Computed values

AuH<sub>6</sub>Rb<sub>3</sub> (space group I4/mmm, tetragonal) was studied in r2SCAN shifted to the HSE06 gap, where its calculated onset above band gap equals 1.48 eV, its onset of direct absorption at 10 per μm equals 3.89 eV, its direct absorption at 589 nm equals 0.00 per μm and its efficiency of an ideal solar cell 0.5 μm thick by direct absorption equals 0.2 %. Within r2SCAN+rVV10 shifted to the HSE06 gap, BaRb<sub>2</sub>S<sub>7</sub>U<sub>2</sub> (space group I4/mmm, tetragonal) is found to have a calculated onset above band gap of 0.23 eV, an onset of direct absorption at 10 per μm of 2.43 eV, a direct absorption at 589 nm of 0.61 per μm and an efficiency of an ideal solar cell 0.5 μm thick by direct absorption of 17.7 %. Within r2SCAN+U shifted to the HSE06 gap, O<sub>2</sub>V (space group Pnma, orthorhombic) is found to have a calculated onset above band gap of 0.25 eV, an onset of direct absorption at 10 per μm of 2.75 eV, a direct absorption at 589 nm of 0.00 per μm and an efficiency of an ideal solar cell 0.5 μm thick by direct absorption of 10.8 %. Ag<sub>2</sub>BaNa<sub>2</sub>Sb<sub>2</sub> (space group R-3m, rhombohedral) was studied in r2SCAN+rVV10 shifted to the HSE06 gap, where its calculated onset above band gap equals 0.53 eV, its onset of direct absorption at 10 per μm equals 1.75 eV, its direct absorption at 589 nm equals 28 per μm and its efficiency of an ideal solar cell 0.5 μm thick by direct absorption equals 3.6 %. BrNaORb<sub>2</sub> (space group P4/mmm, tetragonal) was studied in r2SCAN+rVV10 shifted to the HSE06 gap, where its calculated onset above band gap equals 0.05 eV, its onset of direct absorption at 10 per μm equals 4.98 eV, its direct absorption at 589 nm equals 0.00 per μm and its efficiency of an ideal solar cell 0.5 μm thick by direct absorption equals 15.2 %. PaSbSe<sub>4</sub> (space group C2/m, monoclinic) was studied in r2SCAN+rVV10 shifted to the HSE06 gap, where its calculated onset above band gap equals 0.59 eV, its onset of direct absorption at 10 per μm equals 2.55 eV, its direct absorption at 589 nm equals 0.91 per μm and its efficiency of an ideal solar cell 0.5 μm thick by direct absorption equals 14.2 %. Within r2SCAN+rVV10 shifted to the HSE06 gap, InPTe<sub>4</sub> (space group P-42c, tetragonal) is found to have a calculated onset above band gap of 0.66 eV, an onset of direct absorption at 10 per μm of 2.06 eV, a direct absorption at 589 nm of 13 per μm and an efficiency of an ideal solar cell 0.5 μm thick by direct absorption of 17.8 %. F<sub>6</sub>HgSr (space group R-3m, rhombohedral) was studied in r2SCAN shifted to the HSE06 gap, where its calculated onset above band gap equals 0.05 eV, its onset of direct absorption at 10 per μm equals 2.36 eV, its direct absorption at 589 nm equals 0.00 per μm and its efficiency of an ideal solar cell 0.5 μm thick by direct absorption equals 15.0 %. Cs<sub>2</sub>I<sub>4</sub>Ti (space group Fmmm, orthorhombic) was studied in r2SCAN+U+rVV10 shifted to the HSE06 gap, where its calculated onset above band gap equals 1.06 eV, its onset of direct absorption at 10 per μm equals 4.26 eV, its direct absorption at 589 nm equals 0.00 per μm and its efficiency of an ideal solar cell 0.5 μm thick by direct absorption equals 2.1 %. Within r2SCAN shifted to the HSE06 gap, HOPu (space group P4/nmm, tetragonal) is found to have a calculated onset above band gap of 0.02 eV, an onset of direct absorption at 10 per μm of 2.24 eV, a direct absorption at 589 nm of 0.00 per μm and an efficiency of an ideal solar cell 0.5 μm thick by direct absorption of 17.6 %. Within r2SCAN+U shifted to the HSE06 gap, CoLi<sub>2</sub>O<sub>4</sub>Tl (space group I-42m, tetragonal) is found to have a calculated onset above band gap of 0.57 eV, an onset of direct absorption at 10 per μm of 3.16 eV, a direct absorption at 589 nm of 0.00 per μm and an efficiency of an ideal solar cell 0.5 μm thick by direct absorption of 9.3 %. AgCl<sub>5</sub>S (space group Imma, orthorhombic) was studied in r2SCAN+rVV10 shifted to the HSE06 gap, where its calculated onset above band gap equals 0.21 eV, its onset of direct absorption at 10 per μm equals 2.43 eV, its direct absorption at 589 nm equals 1.7 per μm and its efficiency of an ideal solar cell 0.5 μm thick by direct absorption equals 19.1 %. BiCdHSr (space group P4/nmm, tetragonal) was studied in r2SCAN shifted to the HSE06 gap, where its calculated onset above band gap equals 0.53 eV, its onset of direct absorption at 10 per μm equals 2.02 eV, its direct absorption at 589 nm equals 13 per μm and its efficiency of an ideal solar cell 0.5 μm thick by direct absorption equals 18.4 %. Within r2SCAN+rVV10 shifted to the HSE06 gap, CuPaS<sub>5</sub>Sn<sub>2</sub> (space group Cmc2<sub>1</sub>, orthorhombic) is found to have a calculated onset above band gap of 0.44 eV, an onset of direct absorption at 10 per μm of 2.20 eV, a direct absorption at 589 nm of 6.8 per μm and an efficiency of an ideal solar cell 0.5 μm thick by direct absorption of 22.0 %. Rb2HgNp3S8 (space group R3m) was studied in r2SCAN+rVV10 shifted to the HSE06 gap, where its calculated onset above band gap equals 0.15 eV, its onset of direct absorption at 10 per μm equals 2.85 eV, its direct absorption at 589 nm equals 0.00 per μm and its efficiency of an ideal solar cell 0.5 μm thick by direct absorption equals 13.2 %. LaRhS<sub>3</sub> (space group Pnma, orthorhombic) was studied in r2SCAN shifted to the HSE06 gap, where its calculated onset above band gap equals 0.34 eV, its onset of direct absorption at 10 per μm equals 1.82 eV, its direct absorption at 589 nm equals 35 per μm and its efficiency of an ideal solar cell 0.5 μm thick by direct absorption equals 25.1 %. LiBiNpS4 (space group Imma) was studied in r2SCAN+rVV10 shifted to the HSE06 gap, where its calculated onset above band gap equals 0.48 eV, its onset of direct absorption at 10 per μm equals 3.65 eV, its direct absorption at 589 nm equals 0.21 per μm and its efficiency of an ideal solar cell 0.5 μm thick by direct absorption equals 14.1 %. Ni<sub>4</sub>Sb<sub>4</sub>Ti<sub>2</sub>Zr (space group I-42m, tetragonal) was studied in r2SCAN shifted to the HSE06 gap, where its calculated onset above band gap equals 0.48 eV, its onset of direct absorption at 10 per μm equals 1.67 eV, its direct absorption at 589 nm equals 57 per μm and its efficiency of an ideal solar cell 0.5 μm thick by direct absorption equals 19.1 %. TlMoF6 (space group C2/m) was studied in r2SCAN+U shifted to the HSE06 gap, where its calculated onset above band gap equals 1.76 eV, its onset of direct absorption at 10 per μm equals 5.52 eV, its direct absorption at 589 nm equals 0.091 per μm and its efficiency of an ideal solar cell 0.5 μm thick by direct absorption equals 3.3 %. Within r2SCAN+rVV10 shifted to the HSE06 gap, BrP<sub>5</sub>Sr<sub>8</sub> (space group I-4, tetragonal) is found to have a calculated onset above band gap of 0.07 eV, an onset of direct absorption at 10 per μm of 2.67 eV, a direct absorption at 589 nm of 0.00 per μm and an efficiency of an ideal solar cell 0.5 μm thick by direct absorption of 15.7 %. AuCr<sub>3</sub>O<sub>8</sub> (space group C2/m, monoclinic) was studied in r2SCAN+U shifted to the HSE06 gap, where its calculated onset above band gap equals 0.06 eV, its onset of direct absorption at 10 per μm equals 2.44 eV, its direct absorption at 589 nm equals 0.00 per μm and its efficiency of an ideal solar cell 0.5 μm thick by direct absorption equals 16.2 %. MoSSe (space group P-3m1, trigonal) was studied in r2SCAN+rVV10 shifted to the HSE06 gap, where its calculated onset above band gap equals 0.70 eV, its onset of direct absorption at 10 per μm equals 2.03 eV, its direct absorption at 589 nm equals 14 per μm and its efficiency of an ideal solar cell 0.5 μm thick by direct absorption equals 13.2 %. Within r2SCAN+U shifted to the HSE06 gap, Mn<sub>3</sub>O<sub>16</sub>Sb<sub>2</sub>Ti<sub>3</sub> (space group P1, triclinic) is found to have a calculated onset above band gap of 0.11 eV, an onset of direct absorption at 10 per μm of 3.92 eV, a direct absorption at 589 nm of 0.00 per μm and an efficiency of an ideal solar cell 0.5 μm thick by direct absorption of 14.2 %. Ba<sub>3</sub>O<sub>9</sub>W<sub>2</sub>Zn (space group C2, monoclinic) was studied in r2SCAN+U shifted to the HSE06 gap, where its calculated onset above band gap equals 0.72 eV, its onset of direct absorption at 10 per μm equals 1.71 eV, its direct absorption at 589 nm equals 0.34 per μm and its efficiency of an ideal solar cell 0.5 μm thick by direct absorption equals 12.7 %. Within r2SCAN shifted to the HSE06 gap, BCsNpS<sub>4</sub> (space group P2<sub>1</sub>/m, monoclinic) is found to have a calculated onset above band gap of 0.00 eV, an onset of direct absorption at 10 per μm of 1.70 eV, a direct absorption at 589 nm of 7.2 per μm and an efficiency of an ideal solar cell 0.5 μm thick by direct absorption of 30.1 %. O<sub>4</sub>RuSb (space group P2/c, monoclinic) was studied in r2SCAN shifted to the HSE06 gap, where its calculated onset above band gap equals 0.23 eV, its onset of direct absorption at 10 per μm equals 2.32 eV, its direct absorption at 589 nm equals 6.4 per μm and its efficiency of an ideal solar cell 0.5 μm thick by direct absorption equals 20.4 %. Ba<sub>2</sub>CrS<sub>6</sub>Ta (space group R-3m, rhombohedral) was studied in r2SCAN shifted to the HSE06 gap, where its calculated onset above band gap equals 0.42 eV, its onset of direct absorption at 10 per μm equals 2.12 eV, its direct absorption at 589 nm equals 9.0 per μm and its efficiency of an ideal solar cell 0.5 μm thick by direct absorption equals 20.4 %. Within r2SCAN+rVV10 shifted to the HSE06 gap, BiAuS2 (space group Cm) is found to have a calculated onset above band gap of 0.19 eV, an onset of direct absorption at 10 per μm of 2.16 eV, a direct absorption at 589 nm of 8.1 per μm and an efficiency of an ideal solar cell 0.5 μm thick by direct absorption of 24.1 %. CuNiO<sub>6</sub>Pt<sub>2</sub> (space group Cmmm, orthorhombic) was studied in r2SCAN+U shifted to the HSE06 gap, where its calculated onset above band gap equals 0.73 eV, its onset of direct absorption at 10 per μm equals 3.27 eV, its direct absorption at 589 nm equals 0.00 per μm and its efficiency of an ideal solar cell 0.5 μm thick by direct absorption equals 5.1 %. Within r2SCAN+rVV10 shifted to the HSE06 gap, C38H22Br2N2O6Zn (space group P-1) is found to have a calculated onset above band gap of 0.02 eV, an onset of direct absorption at 10 per μm of 2.28 eV, a direct absorption at 589 nm of 0.00 per μm and an efficiency of an ideal solar cell 0.5 μm thick by direct absorption of 12.3 %. RuSSe (space group Pmn2<sub>1</sub>, orthorhombic) was studied in r2SCAN shifted to the HSE06 gap, where its calculated onset above band gap equals 0.58 eV, its onset of direct absorption at 10 per μm equals 2.34 eV, its direct absorption at 589 nm equals 0.86 per μm and its efficiency of an ideal solar cell 0.5 μm thick by direct absorption equals 13.6 %. Ca3Sb2 (space group Pnma) was studied in r2SCAN+rVV10 shifted to the HSE06 gap, where its calculated onset above band gap equals 0.50 eV, its onset of direct absorption at 10 per μm equals 1.96 eV, its direct absorption at 589 nm equals 19 per μm and its efficiency of an ideal solar cell 0.5 μm thick by direct absorption equals 19.1 %.